First-principles data

## HgLu2S4 (space group Fd-3m)
DFT (r2SCAN) results
computed E_gap: 0.63 eV

## Heusler ScCu2In (space group Fm-3m)
DFT (LDA) results
density of electronic states g(E) within roughly 0.2 eV on either side of the Fermi level: 0.346 states/eV per atom
average Fermi velocity: 6.168 10⁵ m/s